Compound & Symmetry & Method & Remark & Result \\
\hline
MoWNi6Ga4 & I4/mmm & r²SCAN & - & conventional cell volume 293.9 Å³; number of formula units Z 2 \\
BaSrSi$_4$ & P2/m & GGA-PBEsol & - & unit cell volume 142.8 Å³; number of atoms in the cell 6 \\
Fe$_2$Ir & I4$_1$/amd & r²SCAN & - & volume of the conventional unit cell (Z = 8) 313.0 Å³; volume per atom 13.04 Å³ \\
CaMg$_2$F$_6$ & C2/m & r²SCAN & - & unit cell volume 234.9 Å³; number of formula units Z 2 \\
BaTeO3 & R3c & HSE & - & cell volume V (hexagonal axes) 540.9 Å³; number of atoms in the cell 30 \\
potassium tetrathionate (KS$_2$O$_3$) & Cc & r²SCAN+rVV10 & - & cell volume 1680 Å³; number of formula units Z 16 \\
Heusler Co$_2$MnGe & - & GGA-PBE & - & unit cell volume (16 atoms) 188.3 Å³; volume per atom 11.77 Å³ \\
Sn$_2$STe & Pmc2$_1$ & SCAN+rVV10 & - & unit cell volume (8 atoms) 229.8 Å³ \\
tungsten trioxide (WO$_3$) & P2$_1$/c & PET-OMat-S (machine-learned potential) & doubtful & unit cell volume (16 atoms) 229.6 Å³ \\
C-type promethium oxide & - & r²SCAN+rVV10 & - & unit cell volume 1331 Å³; number of formula units Z 16 \\
KLiSeO$_4$ & I$\bar{4}$m2 & GGA-PBEsol & - & cell volume V 973.9 Å³; number of atoms in the cell 42 \\
LaAl & I4/mmm & PET-OMAD-S (machine-learned potential) & - & volume of the conventional unit cell (16 atoms) 404.7 Å³ \\